{"formula": "Sr2HfFeO6", "sg": "Fm-3m", "xc": "SevenNet-l3i5 (machine-learned potential)", "conventional cell volume [Å³]": 521.3, "number of atoms in the cell": 40}
{"formula": "coronene (C24H12)", "xc": "r2SCAN+D3(BJ)", "conventional cell volume (72 atoms) [Å³]": 680.2, "volume per atom [Å³]": 9.447}
{"formula": "B4 ZnO", "xc": "DFT (PBE)", "conventional cell volume (Z = 2) [Å³]": 49.93}
{"formula": "Be10ZnCdO12", "sg": "P1", "xc": "MACE-MPA-0 (machine-learned potential)", "conventional cell volume [Å³]": 196.3, "number of atoms in the cell": 24, "volume per atom [Å³]": 8.178}
{"formula": "Hf2N2O", "sg": "I4/mmm", "xc": "DFT (PBEsol)", "conventional cell volume [Å³]": 171.0, "number of atoms in the cell": 10}
{"formula": "Nb2GaC", "sg": "R3m", "xc": "DFT (r2SCAN)", "conventional cell volume (hexagonal axes, Z = 3) [Å³]": 172.7}
{"formula": "Pd2S3", "sg": "R-3m", "xc": "optB88-vdW", "conventional cell volume (hexagonal axes, 15 atoms) [Å³]": 257.4}
{"formula": "Sc4AsSb2Bi", "sg": "P2/m", "xc": "hybrid DFT (HSE06)", "conventional cell volume [Å³]": 195.3, "number of atoms in the cell": 8, "volume per atom [Å³]": 24.42}
{"formula": "SnHgS2", "sg": "P3m1", "xc": "SCAN+rVV10", "conventional cell volume (4 atoms) [Å³]": 107.8}
{"formula": "Hg4HfCl6", "sg": "C2/m", "xc": "DFT (r2SCAN)", "conventional cell volume (Z = 2) [Å³]": 712.4}
{"formula": "TaSeS", "sg": "P-6m2", "xc": "PBE+D3(BJ)", "conventional cell volume (Z = 4) [Å³]": 241.7}
{"formula": "SiCO4", "sg": "C2221", "xc": "DFT (PBEsol)", "conventional cell volume [Å³]": 243.9, "number of atoms in the cell": 24}